Calculated properties

Within r2SCAN, the scandium gallium fluoride Sc2GaF9 [P-3m1] is found to have a density-of-states mass of conduction electrons of 16 m₀, a NC (300 K) of 1.7e+21 cm^-3, an energy of the next conduction band above the lowest one of 0.00 eV, an effective hole mass of 3.9 m₀, a mh* (DOS) of 17 m₀ and a valence-band effective DOS at 300 K of 1.7e+21 cm^-3.

the magnesium cadmium tin fluoride MgCdSnF6 [P312] was studied in r2SCAN, where its density-of-states mass of conduction electrons equals 0.66 m₀, its NC (300 K) equals 1.3e+19 cm^-3, its energy of the next conduction band above the lowest one equals 2.28 eV, its effective hole mass equals 1.4 m₀, its mh* (DOS) equals 2.2 m₀ and its valence-band effective DOS at 300 K equals 8e+19 cm^-3.

Ag3In2GaSe6 [C2] was studied in r2SCAN+rVV10, where its density-of-states mass of conduction electrons equals 0.080 m₀, its NC (300 K) equals 5.6e+17 cm^-3, its energy of the next conduction band above the lowest one equals 1.51 eV, its effective hole mass equals 0.58 m₀, its mh* (DOS) equals 0.70 m₀ and its valence-band effective DOS at 300 K equals 1.5e+19 cm^-3.

the lithium cobalt oxide LiCo2O4 [C2/c] was studied in r2SCAN+U, where its density-of-states mass of conduction electrons equals 8.4 m₀, its NC (300 K) equals 6.1e+20 cm^-3, its splitting between the lowest CB and the next like-spin CB equals 0.00 eV, its effective hole mass equals 3.3 m₀, its mh* (DOS) equals 3.7 m₀ and its valence-band effective DOS at 300 K equals 1.8e+20 cm^-3.

Within r2SCAN+U, KFe3(HPO4)2(H2PO4)F2 [C2/c] is found to have a density-of-states mass of conduction electrons of 13 m₀, a NC (300 K) of 1.1e+21 cm^-3, a splitting between the lowest CB and the next like-spin CB of 0.26 eV, a mh* (DOS) of 19 m₀, a valence-band effective DOS at 300 K of 2.1e+21 cm^-3 and a valence-band separation Ev1 − Ev2 within the VBM spin channel of 0.08 eV.

calcite-type MnCO3 was studied in r2SCAN+U, where its density-of-states mass of conduction electrons equals 1.8 m₀, its NC (300 K) equals 5.8e+19 cm^-3, its splitting between the lowest CB and the next like-spin CB equals 0.22 eV, its effective hole mass equals 3.8 m₀, its mh* (DOS) equals 8.3 m₀ and its valence-band effective DOS at 300 K equals 6e+20 cm^-3.

Within r2SCAN, NaTb(SO4)2·H2O [P3_121] is found to have a density-of-states mass of conduction electrons of 0.56 m₀, a NC (300 K) of 1e+19 cm^-3, an energy of the next conduction band above the lowest one of 0.46 eV, an effective hole mass of 9.9 m₀, a mh* (DOS) of 18 m₀ and a valence-band effective DOS at 300 K of 2e+21 cm^-3.

C6H14N2O2Si [P-1] was studied in r2SCAN+rVV10, where its density-of-states mass of conduction electrons equals 2.2 m₀, its NC (300 K) equals 8.1e+19 cm^-3, its energy of the next conduction band above the lowest one equals 0.16 eV, its effective hole mass equals 11 m₀, its mh* (DOS) equals 11 m₀ and its valence-band effective DOS at 300 K equals 8.6e+20 cm^-3.

LiTlPbF4 [P21/m] was studied in r2SCAN, where its density-of-states mass of conduction electrons equals 2.5 m₀, its NC (300 K) equals 9.9e+19 cm^-3, its energy of the next conduction band above the lowest one equals 0.08 eV, its effective hole mass equals 4.6 m₀, its mh* (DOS) equals 11 m₀ and its valence-band effective DOS at 300 K equals 9e+20 cm^-3.

the strontium nickel oxide Sr3Ni2O6 [R-3c] was studied in r2SCAN+U, where its density-of-states mass of conduction electrons equals 12 m₀, its NC (300 K) equals 9.9e+20 cm^-3, its splitting between the lowest CB and the next like-spin CB equals 0.00 eV, its ΔE from CBM to opposite-spin CBM equals 0.07 eV, its effective hole mass equals 3.4 m₀ and its mh* (DOS) equals 7.1 m₀.

Within r2SCAN, the platinum tin selenide PtSnSe [P2_13] is found to have a density-of-states mass of conduction electrons of 3.4 m₀, a NC (300 K) of 1.5e+20 cm^-3, an energy of the next conduction band above the lowest one of 0.00 eV, an effective hole mass of 0.32 m₀, a mh* (DOS) of 1.9 m₀ and a valence-band effective DOS at 300 K of 6.5e+19 cm^-3.

SrInBr2Cl [P2_1/m] was studied in r2SCAN+rVV10, where its density-of-states mass of conduction electrons equals 1.8 m₀, its NC (300 K) equals 6.1e+19 cm^-3, its energy of the next conduction band above the lowest one equals 0.75 eV, its effective hole mass equals 6.3 m₀, its mh* (DOS) equals 7.2 m₀ and its valence-band effective DOS at 300 K equals 4.9e+20 cm^-3.

Within r2SCAN+rVV10, KCmSe2 [R-3m] is found to have a density-of-states mass of conduction electrons of 1.8 m₀, a NC (300 K) of 6e+19 cm^-3, a splitting between the lowest CB and the next like-spin CB of 0.00 eV, an effective hole mass of 0.96 m₀, a mh* (DOS) of 1.6 m₀ and a valence-band effective DOS at 300 K of 5.1e+19 cm^-3.

the calcium niobium oxide CaNbO4 [P-1] was studied in r2SCAN, where its density-of-states mass of conduction electrons equals 4.7 m₀, its NC (300 K) equals 2.6e+20 cm^-3, its energy of the next conduction band above the lowest one equals 0.13 eV, its effective hole mass equals 5.6 m₀, its mh* (DOS) equals 13 m₀ and its valence-band effective DOS at 300 K equals 1.2e+21 cm^-3.

BeSe2O5 [P-1] was studied in r2SCAN+rVV10, where its density-of-states mass of conduction electrons equals 2.8 m₀, its NC (300 K) equals 1.1e+20 cm^-3, its energy of the next conduction band above the lowest one equals 0.39 eV, its effective hole mass equals 3.3 m₀, its mh* (DOS) equals 7.7 m₀ and its valence-band effective DOS at 300 K equals 5.4e+20 cm^-3.

CsCu2SbCl6 [R-3] was studied in r2SCAN+rVV10, where its density-of-states mass of conduction electrons equals 1.0 m₀, its NC (300 K) equals 2.5e+19 cm^-3, its energy of the next conduction band above the lowest one equals 0.40 eV, its effective hole mass equals 17 m₀, its mh* (DOS) equals 19 m₀ and its valence-band effective DOS at 300 K equals 2.1e+21 cm^-3.

the barium nickel fluoride Ba6Ni7F26 [Immm] was studied in r2SCAN+U, where its density-of-states mass of conduction electrons equals 6.1 m₀, its NC (300 K) equals 3.8e+20 cm^-3, its splitting between the lowest CB and the next like-spin CB equals 0.06 eV, its ΔE from CBM to opposite-spin CBM equals 0.16 eV, its effective hole mass equals 7.3 m₀ and its mh* (DOS) equals 5.7 m₀.

Within r2SCAN, the lithium calcium osmium oxide LiCa3OsO6 [R-3c] is found to have a density-of-states mass of conduction electrons of 5.6 m₀, a NC (300 K) of 3.4e+20 cm^-3, a splitting between the lowest CB and the next like-spin CB of 0.01 eV, an effective hole mass of 7.4 m₀, a mh* (DOS) of 16 m₀ and a valence-band effective DOS at 300 K of 1.6e+21 cm^-3.

Within r2SCAN, X2-Er2SiO5 [C2/c] is found to have a density-of-states mass of conduction electrons of 0.51 m₀, a NC (300 K) of 9.1e+18 cm^-3, an energy of the next conduction band above the lowest one of 0.66 eV, an effective hole mass of 3.7 m₀, a mh* (DOS) of 7.3 m₀ and a valence-band effective DOS at 300 K of 5e+20 cm^-3.

Within r2SCAN, the strontium neodymium copper sulfide SrNdCuS3 [Pnma] is found to have a density-of-states mass of conduction electrons of 0.73 m₀, a NC (300 K) of 1.6e+19 cm^-3, an energy of the next conduction band above the lowest one of 0.25 eV, an effective hole mass of 1.5 m₀, a mh* (DOS) of 1.9 m₀ and a valence-band effective DOS at 300 K of 6.8e+19 cm^-3.

Within r2SCAN+rVV10, MgC2O4·2H2O [Fddd] is found to have a density-of-states mass of conduction electrons of 4.9 m₀, a NC (300 K) of 2.7e+20 cm^-3, an energy of the next conduction band above the lowest one of 0.00 eV, an effective hole mass of 6.6 m₀, a mh* (DOS) of 10 m₀ and a valence-band effective DOS at 300 K of 8.4e+20 cm^-3.

Within r2SCAN+rVV10, C16H14N2O [P-1] is found to have a density-of-states mass of conduction electrons of 6.7 m₀, a NC (300 K) of 4.4e+20 cm^-3, an energy of the next conduction band above the lowest one of 0.00 eV, an effective hole mass of 15 m₀, a mh* (DOS) of 12 m₀ and a valence-band effective DOS at 300 K of 1.1e+21 cm^-3.

RbLiSiH6 [P312] was studied in r2SCAN, where its density-of-states mass of conduction electrons equals 0.48 m₀, its NC (300 K) equals 8.4e+18 cm^-3, its energy of the next conduction band above the lowest one equals 2.07 eV, its effective hole mass equals 1.7 m₀, its mh* (DOS) equals 2.6 m₀ and its valence-band effective DOS at 300 K equals 1.1e+20 cm^-3.

Rb6OBr4 [R-3c] was studied in r2SCAN+rVV10, where its density-of-states mass of conduction electrons equals 0.39 m₀, its NC (300 K) equals 6.1e+18 cm^-3, its energy of the next conduction band above the lowest one equals 1.43 eV, its mh* (DOS) equals 21 m₀, its valence-band effective DOS at 300 K equals 2.4e+21 cm^-3 and its energy separation between the two highest valence bands equals 0.00 eV.